Simulation summary

Formula	Space group	Functional	Remark	Total magnetic moment [μB/formula unit]
Fe7Si2O12	C2/c	DFT (r2SCAN)	-	30.00
AgBiSn3Te5	R3m	r²SCAN+rVV10	-	0.00
KNa2Ni2O4	P21/c	r²SCAN+U	-	1.00
rubidium iron molybdate	P-3m1	HSE06+D3	D3 may have made this false; in its own antiferromagnetic order	0.00